Simulation summary

[r2SCAN+rVV10] rock-salt AgI: unit cell volume = 223.5 Å³, number of formula units Z = 4, volume per atom = 27.94 Å³
[r2SCAN] PdAuSn in F-43m: unit cell volume (12 atoms) = 250.3 Å³, volume per atom = 20.86 Å³
[r2SCAN] BiGa2Au2 in I4/mmm, No. 139: unit cell volume (Z = 2) = 203.4 Å³, volume per atom = 20.34 Å³
[GFN1-xTB (tight binding)] GaB5N5As in P3m1: unit cell volume = 113.7 Å³, number of formula units Z = 1
[PET-OMAD-S (machine-learned potential)] Ga6NSbP2As2 in Pm, No. 6: unit cell volume (Z = 1) = 245.4 Å³
[GFN1-xTB (tight binding)] Ga4InP5 in Imm2, No. 44: unit cell volume = 459.2 Å³, number of formula units Z = 2
[PBE] OsPS in P21/c, No. 14: unit cell volume (12 atoms) = 186.6 Å³
[r2SCAN+D3(BJ)] Sn3S3Se2Te in P3m1, No. 156: unit cell volume (Z = 1) = 230.0 Å³
[r2SCAN] Ga4V2Zr in I4/mmm, No. 139: unit cell volume (Z = 2) = 213.5 Å³
[r2SCAN+rVV10] NpLa2Rb3Te6 in C2/m, No. 12: unit cell volume = 957.8 Å³, number of formula units Z = 2, volume per atom = 39.91 Å³
[r2SCAN] CuMoCa2 in Cmcm, No. 63: unit cell volume = 4362 Å³, number of atoms in the cell = 160
[r2SCAN] Mg4SnSe5 in R-3m: unit cell volume (hexagonal axes) = 655.8 Å³, number of formula units Z = 3
[r2SCAN+rVV10] CsSnS3 in P-1: unit cell volume (Z = 2) = 302.0 Å³, volume per atom = 30.20 Å³
[r2SCAN] Al6Ga8Sr12O32Te in I-4, No. 82: unit cell volume (Z = 2) = 1961 Å³, volume per atom = 16.62 Å³
[PET-MAD-S 1.6 (machine-learned potential)] ZnRh2Ge3 in Fmm2, No. 42: unit cell volume (24 atoms) = 373.7 Å³
[MACE-MPA-0 (machine-learned potential)] SiWO5 in Pm, No. 6: unit cell volume = 98.64 Å³, number of formula units Z = 1
[r2SCAN+U] AlCeF6 in R-3, No. 148: unit cell volume (hexagonal axes) = 351.6 Å³, number of atoms in the cell = 24
[PBE] bcc Al: unit cell volume = 33.76 Å³, number of atoms in the cell = 2, volume per atom = 16.88 Å³
[WC] NiPtSi in F-43m, No. 216: unit cell volume (Z = 4) = 166.2 Å³
[HSE06] Al3Ga2InAs6 in P3m1, No. 156: unit cell volume = 284.9 Å³, number of atoms in the cell = 12
[CHGNet 0.3.0 (machine-learned potential)] MgGeO2 in P3m1, No. 156: unit cell volume (8 atoms) = 119.2 Å³, volume per atom = 14.91 Å³
[LDA] Al3RhIr2Mg3 in P-62m, No. 189: unit cell volume = 135.3 Å³, number of formula units Z = 1
[r2SCAN] LaGe3 in P63/mmc, No. 194: unit cell volume = 175.6 Å³, number of atoms in the cell = 8
[SCAN] LaRh2PtB in P4/mmm: unit cell volume (Z = 1) = 78.69 Å³, volume per atom = 15.74 Å³
[LDA] Co3ScC in Pm-3m, No. 221: unit cell volume = 51.93 Å³, number of atoms in the cell = 5
[r2SCAN] Al2Zn2Ag7Ni5Ge2 in P4/mmm, No. 123: unit cell volume (Z = 1) = 258.5 Å³
[r2SCAN+rVV10] CuK3Te2 in R-3c, No. 167: unit cell volume (hexagonal axes) = 1430 Å³, number of atoms in the cell = 36
[r2SCAN] Ga12Zn2Ag5 in C2/m, No. 12: unit cell volume = 705.3 Å³, number of atoms in the cell = 38, volume per atom = 18.56 Å³
[MS2] Mg3GeN in Pm-3m, No. 221: unit cell volume = 75.84 Å³, number of formula units Z = 1
[HISS] Ga4Ag4Sc3Zr in C2/m, No. 12: unit cell volume = 445.5 Å³, number of atoms in the cell = 24
[r2SCAN+rVV10] PbCdS2 in R-3m: unit cell volume (hexagonal axes, 12 atoms) = 275.5 Å³
[r2SCAN+rVV10] Zn3Mg2S3Te2 in R3m, No. 160: unit cell volume (hexagonal axes) = 723.7 Å³, number of formula units Z = 3